{"formula": "BaPd8P", "sg": "No. 225", "xc": "PBEsol", "min ω_opt(Γ) [cm^-1]": -56, "frequency of the highest optical mode at q = 0 neglecting LO–TO splitting [cm^-1]": 347}
{"formula": "PbLa2S4", "sg": "No. 81", "xc": "r2SCAN+rVV10", "min ω_opt(Γ) [cm^-1]": 32, "top of the phonon spectrum at Γ with the LO–TO correction applied [cm^-1]": 287}
{"formula": "Sn2SeBr2", "sg": "P21/m", "xc": "r2SCAN+rVV10", "min ω_opt(Γ) [cm^-1]": 31, "top of the phonon spectrum at Γ with the LO–TO correction applied [cm^-1]": 187, "mean infrared-active phonon frequency [cm^-1]": 56}
{"formula": "ScOCl (scandium oxychloride)", "sg": "No. 59", "xc": "r2SCAN+rVV10", "min ω_opt(Γ) [cm^-1]": 79, "top of the phonon spectrum at Γ with the LO–TO correction applied [cm^-1]": 672, "minimum eigenvalue of the static dielectric tensor": 4.49}
{"formula": "CsZnSb", "sg": "P63/mmc", "xc": "r2SCAN+rVV10", "min ω_opt(Γ) [cm^-1]": 37, "top of the phonon spectrum at Γ with the LO–TO correction applied [cm^-1]": 219}
{"formula": "Hg2As3F", "sg": "No. 15", "xc": "r2SCAN+rVV10", "min ω_opt(Γ) [cm^-1]": -14, "top of the phonon spectrum at Γ with the LO–TO correction applied [cm^-1]": 263}
{"formula": "CsPbCl2F", "sg": "No. 38", "xc": "r2SCAN+rVV10", "min ω_opt(Γ) [cm^-1]": 25, "top of the phonon spectrum at Γ with the LO–TO correction applied [cm^-1]": 330, "mean infrared-active phonon frequency [cm^-1]": 65}
{"formula": "K2SiSb2", "sg": "No. 72", "xc": "r2SCAN+rVV10", "min ω_opt(Γ) [cm^-1]": 51, "top of the phonon spectrum at Γ with the LO–TO correction applied [cm^-1]": 366}